Calculated properties

Compound; Symmetry; Functional; Result
Au3 Rh1 Ti4; I4/mmm; HSE; "cell volume V 254.9 Å³; number of atoms in the cell 16"
As1 Hg1 N1 Si1; P3m1; LDA; cell volume V (4 atoms) 72.04 Å³
rock-salt KI; -; r²SCAN; "cell volume V 356.7 Å³; number of formula units Z 4"
B20 CoGe; P2_13; r²SCAN; cell volume V (8 atoms) 96.07 Å³
Ag2 Ba8 Ge1; Cm; r²SCAN; cell volume V (Z = 2) 1083 Å³
FeMn2CSn; P4/mmm; GGA-PBE; "cell volume V 58.53 Å³; number of formula units Z 1"
Ge1 Pb1 Se3; P3m1; rVV10; cell volume V (5 atoms) 130.8 Å³
Cd5 Hg1 S6; P31m; Stillinger-Weber (force field); cell volume V (12 atoms) 298.6 Å³
Al1 Au1 S1 Se1; Pmn2_1; WC; cell volume V (Z = 2) 155.4 Å³
scheelite-type CaSeO4; -; LDA; "cell volume V 282.8 Å³; number of atoms in the cell 24; volume per atom 11.79 Å³"
As1 Cd1 P1; I2_12_12_1; r²SCAN; "cell volume V (12 atoms) 285.8 Å³; volume per atom 23.82 Å³"
Fe2 U1 Zn20; Fd-3m; r²SCAN; cell volume V (184 atoms) 2723 Å³
Ba3Y4O9; R3; GGA-PBEsol; "cell volume V (hexagonal axes, 48 atoms) 799.7 Å³; volume per atom 16.66 Å³"
Bi7 Cd16 O48 Sb8 Y1; R3; r2SCANh; "cell volume V (hexagonal axes) 3264 Å³; number of atoms in the cell 240; volume per atom 13.60 Å³"
Ni8 Pd9 W7; Pmmm; r²SCAN; cell volume V (Z = 1) 324.7 Å³
Cd1 Pt2 Sc1; P4/mmm; GGA-PBEsol; "cell volume V 67.88 Å³; number of atoms in the cell 4; volume per atom 16.97 Å³"
Tl2CuAgS2; P-4m2; vdW-DF-C09; cell volume V (6 atoms) 130.3 Å³
As1 Br1 W1; Pm; PBE+D3(BJ); "cell volume V 243.4 Å³; number of formula units Z 4"
Au3 Nb1 W2; P4/mmm; r2SCAN+SOC; "cell volume V 99.17 Å³; number of formula units Z 1"
Cl1 I1 In2 Te2; Pm; r2SCAN+rVV10; "cell volume V 435.5 Å³; number of atoms in the cell 12"
Ga1 In1 Se2; Pmn2_1; GGA-PBEsol; "cell volume V (8 atoms) 189.0 Å³; volume per atom 23.62 Å³"
F6 Hg1 Ni1 Rb2; Fm-3m; r²SCAN; "cell volume V (Z = 4) 630.8 Å³; volume per atom 15.77 Å³"
Al2 Ga1 Se3; P-3; r2SCAN+D4; cell volume V (Z = 2) 301.4 Å³
As3 P2 S1 Y6; C2/m; r²SCAN; "cell volume V (24 atoms) 564.0 Å³; volume per atom 23.50 Å³"
Ag6In; C2/m; SG4; "cell volume V 241.9 Å³; number of atoms in the cell 14"
Ag1 Te2 Tl1; C2/m; PET-MAD-S 1.6 (machine-learned potential); "cell volume V 227.0 Å³; number of formula units Z 2; volume per atom 28.37 Å³"
Hf1 I2 Se2; C2/m; BEEF-vdW; "cell volume V 709.9 Å³; number of formula units Z 4"
Fe1 Pd3; P4/mmm; LDA; "cell volume V 54.37 Å³; number of formula units Z 1"
S1 Te1 Zn2; Cm; r2SCAN+rVV10; "cell volume V 375.2 Å³; number of formula units Z 4"
Ga5P4As; R3m; PET-OMAD-S (machine-learned potential); "cell volume V (hexagonal axes) 618.0 Å³; number of formula units Z 3"
C14H14N4O6; P-1; HSE06+D3; "cell volume V 340.4 Å³; number of formula units Z 1; volume per atom 8.958 Å³"
Li1 Te2 Ti1; P-3m1; LDA+U; "cell volume V 90.17 Å³; number of formula units Z 1; volume per atom 22.54 Å³"